First-principles data

Calculations on Cl on S's site in CoSbS3 (Pnma) (site 4c at 0.18 0.25 0.49, in the growth that favours it most) with r2SCAN with HSE06 band edges yield an E_form (EF at midgap) of 0.63 eV.
With r2SCAN+rVV10 with HSE06 band edges, we obtain for the Te self-interstitial in Mg₃TeSe₂ (Cc) (optimal growth conditions for forming the defect) an E_form (EF at midgap) of 2.28 eV.
Calculations on Li at the Mg position in K₂MgH₄ (I4/mmm) (atomic chemical potentials pinned by the products of host decomposition) with r2SCAN with HSE06 band edges (remark: further charges may be stable) yield an E_form (EF at midgap) of 1.37 eV.
Calculations on Al at the Mg position in spinel Y₂MgS₄ (Fd-3m) (optimal growth conditions for forming the defect) with r2SCAN with HSE06 band edges (remark: further charges may be stable) yield an E_form (EF at midgap) of -0.61 eV.